Computed values

When Ge_Si substitutional impurity at the ZrSi(001)∥Si(111) interface (sheet concentration of 1.95×10¹⁴ atoms/cm²) is calculated with HSE (remark: the contact is strongly strained; an idealized interface; the same calculation in r2SCAN failed its lab check), the dopant segregation energy (interface minus Si bulk) is -0.13 eV, the segregation energy E_seg from the ZrSi interior is -0.37 eV and the energy to move the dopant from the silicon interior to the ZrSi interior is 0.25 eV. We ran r²SCAN on Y8Ge3PSe4 (R-3m, #166) and found that its distance between the nearest yttrium and phosphorus atoms is 2.84 Å, its distance between the nearest yttrium and germanium atoms is 2.85 Å and its distance between the nearest yttrium and selenium atoms is 2.97 Å. When CeLiO2 (P2_1/c, #14) is calculated with HSE, the largest sphere-integrated Ce moment magnitude is 0.93 μB. When Ni7PtCoFe3 (Pmmm, #47) ((001) plane strained biaxially by -0.5%) is calculated with EAM (force field), the V/N is 11.2 A^3/atom. We ran r²SCAN on the (1 1 1) OsSmBa2O6 surface (Fm-3m, #225) (terminated by half a layer of Sm over Ba, from the bulk band edges) (remark: The ionisation energy lies outside the usual range, so it may be wrong; 4f levels left out) and found that its surface electron affinity is 0.85 eV. When NpFr4F10 (I4/m, #87) is calculated with r²SCAN, the E_f is -3.08 eV atom⁻¹. When CoNi6Ga (P-6m2) (double counting: fixed, bands: pbesol, kelvin: 600) is calculated with PBEsol+DMFT at 600 K with a fixed double counting, the spectral weight on magnetic ions normalised to the total at the poorer edge of the DMFT energy gap, assigned 0 if there is no gap or a broad band sets it is 0.00 %. When the O_{N} defect (site 2 of 4) in NbTi4Zr2N7 (R-3m, #166) (with 4.76% oxygen) is calculated with HSE, the D(E) averaged from about 0.4 eV below to about 0.4 eV above EF is 0.291 states/eV per atom. When FrBrCl (I4/mmm, #139) is calculated with r²SCAN+rVV10, the electron effective mass m* is 1.90 m₀. We ran r²SCAN on BiY3O7 (P-1, #2) and found that its elastic tensor component C44 is 75.0 GPa, its elastic tensor component C55 is 74.1 GPa, its elastic tensor component C66 is 82.6 GPa, its elastic tensor component C14 is 2.4 GPa, its elastic tensor component C15 is -1.9 GPa and its elastic tensor component C16 is -2.4 GPa. When the Se_{Al} defect in amorphous Al40O60 is calculated with HSE (remark: this method missed its lab check; a learned potential made the glass; only 3 of 6 sites gave a value), the std. dev. over sites, vertical level vs. VBM, +1 → 0 is 0.29 eV. When Ga3Ru4Ti (I4/mmm, #139) is calculated with r²SCAN, the E_f is -0.54 eV atom⁻¹. We ran r²SCAN on Al5Ag2 (R-3m, #166) and found that its ωp is 8.0 eV, its ⟨v_F²⟩^(1/2) is 1.08 ×10⁶ m/s, its N(EF) for both spins is 0.34 per eV per atom, its Eliashberg coupling constant λ is 0.42, its transport electron-phonon coupling constant is 0.41 and its phonon energy ħω where cumulative λtr(ω) reaches λtr/2 is 24 meV. We ran r²SCAN on the 151Eu Mössbauer spectrum of EuScGe2O7 (C2) and found that its δ(Eu) relative to EuF3 is 1.7 mm/s. When trechmannite AgAsS2 (at T = 300 K) is calculated with r²SCAN, the heat-carrier mean free path (median) is 40 nm, the thermal-conductivity-weighted median phonon group velocity is 1.6 km s⁻¹ and the median τ of heat-carrying phonons is 17 ps. When FeY2O5 (Pnma, #62) is calculated with r²SCAN+U, the E_f is -2.98 eV atom⁻¹. When Tl3K2Cl5 (C2/m, #12) is calculated with r²SCAN+rVV10 shifted to the HSE06 gap, the static refractive index n(0) is 1.91, the ε_inf is 3.65, the index of refraction n for 589 nm light is 1.98, the long-wavelength refractive-index anisotropy is 0.093, the birefringence Δn at 589 nm is 0.098 and the Abbe value is 18. When VRu2Si (Fm-3m) (at 7.5 GPa) is calculated with HSE (remark: not the ground state), the V/N is 12.4 A^3/atom. We ran r²SCAN+rVV10 on TlCl (Cmcm, #63) and found that its modulus of rigidity is 8.3 GPa, its elastic modulus (E) is 22.4 GPa, its ν is 0.35, its theoretical density is 6.78 g cm⁻³, its bulk modulus is 23.8 GPa and its universal elastic anisotropy index is 3.6. As measured, TlCl (CsCl type (B2), Pm-3m) has a density of 7 g/cm³. As measured, TlCl (CsCl type, Pm-3m) has a Poisson's ratio of 0.324 (298 K, Hill average from single-crystal constants, ultrasonic pulse) and a bulk modulus of 24.04 GPa (single crystal, 300 K, adiabatic, ultrasonic pulse). As measured, TlCl (Pm-3m) has a shear modulus of 9 GPa and a Young's modulus of 25 GPa. We ran r²SCAN+SOC on the I_{Se} defect (next to 4 Cd) in ZnCd2S2Se (R3, #146) (site fraction 1/4) (remark: doubtful: it includes the strain energy of another functional's geometry) and found that its substitutional energy is 1.64 eV. We ran r²SCAN on HfYSi (P4/nmm, #129) (remark: the magnetic order is undecided) and found that its net spin moment is 0.01 μB per atom. We ran r²SCAN on Bi14O20(SO4) (Cm) and found that its electron effective mass along b is 0.49 m₀, its electron effective mass at 19° from c* is 1.0 m₀ and its me* (19° from [100]) is 1.3 m₀. When a film of tetragonal AgAlTe2(110) on rhombohedral Ca2PI(10-14), lattice match 3 is calculated with r²SCAN+rVV10 with HSE06 band edges, the band offset VBM(AgAlTe2) − VBM(Ca2PI) is 0.567 eV and the band offset CBM(AgAlTe2) − CBM(Ca2PI) is 0.205 eV. When PtFeP (P4/nmm, #129) is calculated with r²SCAN, the average net Bader charge per Fe atom is 0.44 e, the average net Bader charge per Pt atom is -0.19 e and the average net Bader charge per P atom is -0.25 e. We ran r²SCAN+U on Ca2CoIrO6 (P21/c) and found that its modulus of the cobalt nuclear quadrupole coupling e²Qq/h is 93.5 MHz and its frequency of the uppermost Co NQR line is 19.6 MHz. When FeCuEuRaO5 (P4mm, #99) is calculated with r²SCAN+U, the absolute value of the spin moment μS at the Eu site (SOC included) is 5.99 μB, the absolute value of the spin moment μS at the Cu site (SOC included) is 0.59 μB and the absolute value of the spin moment μS at the Fe site (SOC included) is 3.70 μB. We ran r²SCAN+rVV10 on cubic Cu(100) deposited on triclinic CaGe2O5(10-1) (remark: this method failed a lab check: work of separation) and found that its interfacial work of separation is 1.66 J/m². We ran optB86b-vdW on TlLi2AsTe4 (I-42m, #121) (remark: doubtful: it includes the strain energy of another functional's geometry) and found that its E_f is -0.35 eV atom⁻¹. When Pt2Mg5Ca (Immm, #71) is calculated with r²SCAN, the real part of the dielectric function at 633 nm is -13 and the imaginary part of the dielectric function at 633 nm is 11. We ran RPA+ on HSE06's orbitals on C diffusing interstitially in monoclinic ZrO2 (4+ charge state) (remark: this method missed its lab check) and found that its activation energy for migration along [0 0 1] is 0.80 eV. When the InP/GaP0.25Sb0.75 heterojunction on InP(001) is calculated with HSE06+SOC, the band offset CBM(GaP0.25Sb0.75) − CBM(InP) is 0.433 eV, the band offset VBM(InP) − VBM(GaP0.25Sb0.75) is -0.959 eV, the computed energy gap of InP is 1.384 eV and the computed energy gap of GaP0.25Sb0.75 is 0.858 eV. When the (010) surface of MgCd2Se3 (Imm2) (ending in CdSe over MgSe) is calculated with r²SCAN+rVV10, the computed energy gap at the surface is 1.69 eV.